Calculated properties

1. Pd0.75Ir0.25F4 (Fdd2), random alloy: DFT-r2SCAN mixing energy per atom (ΔE_mix) -8.6 meV per atom, interaction parameter Ω -0.230 eV per shared site, net spin magnetic moment per atom 0.05 Bohr magnetons per atom, theoretical density 5.39 g cm⁻³, excess volume over the linear Vegard interpolation between end members -0.1 %
2. HgSe0.5Te0.5 (P3221, no. 154), random mixed crystal: r2SCAN+rVV10 mixing energy per atom (ΔE_mix) 10.3 meV per atom, interaction parameter Ω 0.082 eV per shared site, theoretical density 8.81 g cm⁻³, excess volume over the linear Vegard interpolation between end members 0.8 %
3. Cr0.5Ru0.5O2 (P42/mnm), random alloy: r2SCAN+U mixing energy per atom (ΔE_mix) -6.2 meV per atom, interaction parameter Ω -0.074 eV per shared site, net spin magnetic moment per atom 0.27 Bohr magnetons per atom, theoretical density 5.93 g cm⁻³, excess volume over the linear Vegard interpolation between end members 1.6 %
4. GaTe0.886S0.114 (P63/mmc, no. 194), random mixed crystal: r2SCAN+rVV10 mixing energy per atom (ΔE_mix) 12.9 meV per atom, interaction parameter Ω 0.257 eV per shared site, theoretical density 5.24 g cm⁻³, excess volume over the linear Vegard interpolation between end members 0.7 %
5. In6W0.5Te0.5O12 (R-3), random alloy: DFT-r2SCAN mixing energy per atom (ΔE_mix) -0.1 meV per atom, interaction parameter Ω -0.009 eV per shared site, theoretical density 7.36 g cm⁻³, excess volume over the linear Vegard interpolation between end members 0.0 %
6. Mg0.938V0.062S (Fm-3m, no. 225), random mixed crystal: DFT-r2SCAN mixing energy per atom (ΔE_mix) 1.3 meV per atom, interaction parameter Ω 0.043 eV per shared site, net spin magnetic moment per atom 0.00 Bohr magnetons per atom, theoretical density 2.75 g cm⁻³, excess volume over the linear Vegard interpolation between end members 0.1 %
7. YTi0.75Fe0.25O3 (Pnma), random alloy: r2SCAN+U mixing energy per atom (ΔE_mix) -32.5 meV per atom, interaction parameter Ω -0.868 eV per shared site, net spin magnetic moment per atom 0.00 Bohr magnetons per atom, theoretical density 5.35 g cm⁻³, excess volume over the linear Vegard interpolation between end members 0.5 %
8. Al1.875Co0.125O3 (R-3c, no. 167), random mixed crystal: DFT-r2SCAN mixing energy per atom (ΔE_mix) 5.6 meV per atom, interaction parameter Ω 0.239 eV per shared site, theoretical density 4.14 g cm⁻³, excess volume over the linear Vegard interpolation between end members 0.1 %
9. Ag0.254Al0.746 (Fm-3m, no. 225), random mixed crystal: DFT-r2SCAN mixing energy per atom (ΔE_mix) 21.6 meV per atom, interaction parameter Ω 0.114 eV per shared site, theoretical density 4.84 g cm⁻³, excess volume over the linear Vegard interpolation between end members 0.4 %
10. Cd0.864Ge0.136Se (P63mc, no. 186), random mixed crystal: r2SCAN+rVV10 mixing energy per atom (ΔE_mix) 25.5 meV per atom, interaction parameter Ω 0.433 eV per shared site, theoretical density 5.46 g cm⁻³, excess volume over the linear Vegard interpolation between end members -0.6 %
11. Cu2CdSnTeS3 (I-42m, no. 121), random mixed crystal: r2SCAN+rVV10 mixing energy per atom (ΔE_mix) 26.3 meV per atom, interaction parameter Ω 0.280 eV per shared site, theoretical density 5.28 g cm⁻³, excess volume over the linear Vegard interpolation between end members -0.2 %
12. AgGa0.733Rh0.267O2 (R-3m, no. 166), random mixed crystal: DFT-r2SCAN mixing energy per atom (ΔE_mix) -8.0 meV per atom, interaction parameter Ω -0.164 eV per shared site, theoretical density 7.45 g cm⁻³, excess volume over the linear Vegard interpolation between end members 0.0 %
13. Bi2S0.312Se2.688 (Pnma), random alloy: r2SCAN+rVV10 mixing energy per atom (ΔE_mix) 2.8 meV per atom, interaction parameter Ω 0.050 eV per shared site, theoretical density 7.56 g cm⁻³, excess volume over the linear Vegard interpolation between end members 0.2 %
14. MoTe1.867O0.133 (P63/mmc), random alloy: r2SCAN+rVV10 (remark: The cell didn't keep the structure that is given, since its atoms moved up to 0.9 Å from their sites, so its values are those of a distorted form) mixing energy per atom (ΔE_mix) 44.2 meV per atom, interaction parameter Ω 1.064 eV per shared site, theoretical density 7.41 g cm⁻³, excess volume over the linear Vegard interpolation between end members 2.7 %